First-principles data

Q: What does PBEsol give for TaZrCaKO6 (F-43m, #216)?
A: The unit cell volume is 531.2 Å³ and the number of formula units Z is 4.

Q: What does r²SCAN+rVV10 give for LiFe2Cl6 (Fdd2)?
A: The unit cell volume (Z = 8) is 1491 Å³.

Q: What does HSE06 give for HgCdMg2SeTe3 (Pm, #6)?
A: The unit cell volume is 261.8 Å³ and the number of formula units Z is 1.

Task: estimate the PBEsol result for BiKS2 (R-3m, #166).
Answer: unit cell volume (hexagonal axes) 319.2 Å³ and number of atoms in the cell 12

Task: estimate the r2SCAN result for SmNaSiO4 (Pnma, #62).
Answer: unit cell volume 384.7 Å³, number of atoms in the cell 28 and volume per atom 13.74 Å³

Q: What does r²SCAN+rVV10 give for FeNb2O6 (C2/m)?
A: The unit cell volume (Z = 2) is 219.5 Å³ and the volume per atom is 12.19 Å³.

Task: estimate the r2SCAN result for Ga3Co2La3 (C2/m, #12).
Answer: unit cell volume (16 atoms) 349.8 Å³ and volume per atom 21.86 Å³

Task: estimate the LDA result for CsRbGe2F6 (Pm).
Answer: unit cell volume 184.4 Å³ and number of atoms in the cell 10